Computed values

When SnCaS2 (P21/c) is calculated with r2SCAN shifted to the HSE06 gap, the zero-frequency electronic refractive index is 3.05, the electronic dielectric constant is 9.33, the n at 589 nm is 3.68, the Δn (long-wavelength limit) is 0.084, the 589 nm birefringence is 0.357 and the threshold energy for direct absorption of 1 per micrometer is 1.48 eV.

We ran r2SCAN shifted to the HSE06 gap on InNa4SbO6 (C2) and found that its zero-frequency electronic refractive index is 1.76, its electronic dielectric constant is 3.11, its n at 589 nm is 1.79, its Δn (long-wavelength limit) is 0.042, its 589 nm birefringence is 0.045 and its Abbe number V_d is 35.